formula	symmetry	case	method	result
mercury lithium strontium phosphide (Hg$_{2}$Li$_{2}$SrP$_{2}$)	R-3m	-	DFT (LDA)	density of states within about 0.2 eV of the Fermi level 0.491 states/eV per atom
copper zinc aluminum sulfide (CuZn$_{2}$AlS$_{4}$)	I-42m	-	DFT (r2SCAN)	bulk modulus 83 GPa
Y6Rh5Cu	Cmmm	-	DFT (r2SCAN)	absorption of a small sphere in water (400 to 700 nm) 24 μm²/μm³; absorption of a small sphere in water (700 to 1350 nm) 6.2 μm²/μm³
BaGe4O9	P321	at 300 K	DFT (r2SCAN)	frequency below which heat is carried in 100 nm grains (50%) 77 cm-1; frequency below which heat is carried in 100 nm grains (90%) 299 cm-1